Simulation summary

r²SCAN+rVV10 gives Al4KNa3Te6 [#12] a volume of the conventional unit cell of 863.0 Å³, a number of formula units Z of 2 and a volume per atom of 30.82 Å³. TM gives BaIr2Si2 [#139] a unit cell volume (Z = 2) of 196.0 Å³ and a volume per atom of 19.60 Å³. DFT (r2SCAN) predicts that PbSe3TeZn3 [#44] has a volume of the conventional unit cell (Z = 4) of 861.1 Å³ and a volume per atom of 26.91 Å³. DFT-PBEsol predicts that iron palladium [#166] has a volume of the unit cell (hexagonal axes, Z = 3) of 79.40 Å³. rMS-RPBEl predicts that CdI6RhTl [#149] has a cell volume (9 atoms) of 386.3 Å³ and a volume per atom of 42.92 Å³. DFT-PBE gives IInLi2O6 [#146] a volume of the conventional unit cell (hexagonal axes, Z = 3) of 331.8 Å³. DFT (r2SCAN) gives Ge2Si5Sn [#8] a unit cell volume of 378.7 Å³ and a number of atoms in the cell of 16. PET-OMat-S (machine-learned potential) predicts that FeNi [#12] has a cell volume (8 atoms) of 90.00 Å³. hybrid DFT (HSE06) predicts that Bi4O7 [#2] has a unit-cell volume (Z = 2) of 345.0 Å³. r²SCAN+U predicts that F5K2NaOV [#107] has a volume of the unit cell of 281.2 Å³ and a number of atoms in the cell of 20. GFN1-xTB (tight binding) predicts that Nb2S5 [#139] has a volume of the unit cell of 456.0 Å³ and a number of atoms in the cell of 14. DFT (r2SCAN) predicts that Ba2H6Zn [#5] has a unit-cell volume of 309.1 Å³ and a number of atoms in the cell of 18.